Simulation summary

r2SCAN+U+rVV10 run on TlAgMnBr4 (thallium silver manganese bromide) [P2_1/m] finished: unit cell volume (Z = 2) = 414.3 Å³, volume per atom = 29.59 Å³
r2SCAN+rVV10 run on PdAlTe4 (palladium aluminum telluride) [C2/m] finished: unit cell volume (Z = 2) = 309.7 Å³, volume per atom = 25.81 Å³
r2SCAN+rVV10 run on Bi2Sn2O5 [P21] finished: unit cell volume (72 atoms) = 1193 Å³
rVV10 run on C12H14N4O6Zn [P-1] finished: unit cell volume = 348.6 Å³, number of formula units Z = 1, volume per atom = 9.421 Å³
rev-vdW-DF2 run on TiMoSe4 (titanium molybdenum selenide) [P-3m1] finished: unit cell volume (12 atoms) = 253.7 Å³
PBE+D3 run on MgCd3O4 (magnesium cadmium oxide) [Pm-3m] finished: unit cell volume = 102.7 Å³, number of formula units Z = 1, volume per atom = 12.84 Å³
vdW-DF run on BrMoS [F-43m] finished: unit cell volume = 1072 Å³, number of atoms in the cell = 48
r2SCAN meta-GGA run on La-Zn-Al compound LaZn2Al2 [I4/mmm] finished: unit cell volume (Z = 2) = 197.5 Å³